First-principles data

tetragonal Ti3HfZn4 (space group #123) by DFT-PBEsol => conventional cell volume (8 atoms) 123.9 Å³, volume per atom 15.48 Å³
monoclinic GdB2O4(OH) (space group #14) by DFT-r2SCAN => conventional cell volume 433.4 Å³, number of atoms in the cell 36
HfV5Cr2 (space group I4/mmm) by SevenNet-l3i5 (machine-learned potential) => conventional cell volume 223.6 Å³, number of formula units Z 2, volume per atom 13.98 Å³
orthorhombic Ta3CN2 (space group #38) by DFT-PBE => conventional cell volume 141.5 Å³, number of atoms in the cell 12, volume per atom 11.79 Å³
tetragonal ZrGeSb (space group #129) by DFT-r2SCAN => conventional cell volume (6 atoms) 127.2 Å³
TlCu2InCl6 (space group R-3) by vdW-DF-cx => conventional cell volume (hexagonal axes) 818.6 Å³, number of atoms in the cell 30
trigonal BaCd2Cl6 (space group #162) by DFT-r2SCAN => conventional cell volume 267.6 Å³, number of atoms in the cell 9
orthorhombic Fe2GeO5 (space group #63) by r2SCAN+U => conventional cell volume 354.6 Å³, number of formula units Z 4